Simulation summary

Ru₅Ge (space group Cmmm, orthorhombic)
functional: PBEsol
volume of the unit cell: 162.9 Å³
number of formula units Z: 2

In₃PAs₂ (space group P3m1, trigonal)
functional: PET-MAD-S 1.6 (machine-learned potential)
unit cell volume: 165.0 Å³
number of atoms in the cell: 6
volume per atom: 27.49 Å³